Within r²SCAN+rVV10, Nb3Se4S2 (space group P3m1) is found to have a theoretical E_gap of 0.00 eV.
Sc₂Rh₃Pd₃ (space group Pmmm) was studied in r2SCAN meta-GGA, where its theoretical E_gap equals 0.00 eV.
cubic double perovskite barium magnesium tungstate was studied in r²SCAN0, where its theoretical E_gap equals 5.49 eV.
Within TPSS, Ga4PSb3 (space group Amm2) is found to have a theoretical E_gap of 0.00 eV.
K₂AgIrCl₆ (space group P-3m1) was studied in M06-HF (remark: doubtful: the step to a band edge, which was taken from another method's bands, may not hold here), where its theoretical E_gap equals 9.22 eV.
Within MVS, LuHAt2 (space group P63/mmc) (at 4 GPa) is found to have a theoretical E_gap of 3.04 eV.
Ag₄HfTe₄ (space group I-42m) was studied in HSE06 hybrid DFT, where its theoretical E_gap equals 2.29 eV.
Within DFT (PBEsol), WP₄ (space group C2/c) is found to have a theoretical E_gap of 0.00 eV.
Within DD-RSH-CAM, 2H-SiC (space group P63mc) is found to have a theoretical E_gap of 3.44 eV. Experimentally, it has a band gap of 3.2 eV (2H).
Within HSE06 hybrid DFT, HfGeO4 (space group Cmmm) is found to have a theoretical E_gap of 3.37 eV.
TaNi₂Cu (space group I-4m2) was studied in HSE06 hybrid DFT, where its theoretical E_gap equals 0.00 eV.
β-iron monoboride was studied in r2SCAN meta-GGA, where its theoretical E_gap equals 0.00 eV. As measured, it has a band gap of 0 eV (a metal, no gap).
Nb2CBi2 (space group R-3m) was studied in r²SCAN+rVV10, where its theoretical E_gap equals 0.00 eV.
CdAuS₂ (space group C2/m) was studied in HSE06 hybrid DFT, where its theoretical E_gap equals 0.98 eV.
Within DD-RSH-CAM with spin-orbit coupling, zinc-blende CdS (space group F-43m) is found to have a theoretical E_gap of 2.66 eV. In experiments on CdS (F-43m), the band gap is 2.42 eV (sphalerite, 298 K).
Within r2SCAN meta-GGA, V₆GaIr (space group Pm-3) is found to have a theoretical E_gap of 0.00 eV.